Calculated properties

Calculations on cubic Nb4Mn4Ni4Al3Ga in P-43m, cubic with HSE06 hybrid DFT yield a volume of the unit cell (16 atoms) of 210.0 Å³.

Calculations on monoclinic thallium copper thorium telluride Tl2Cu2ThTe4 in C2/m, monoclinic with r2SCAN+rVV10 yield a volume of the unit cell (18 atoms) of 537.3 Å³ and a volume per atom of 29.85 Å³.

With r2SCAN meta-GGA, we obtain for Cu3Ga in Pm-3m a volume of the unit cell of 48.56 Å³, a number of atoms in the cell of 4 and a volume per atom of 12.14 Å³.

With BEEF-vdW, we obtain for triclinic Te2O2I7Br in P1, triclinic a volume of the unit cell of 538.9 Å³ and a number of atoms in the cell of 12.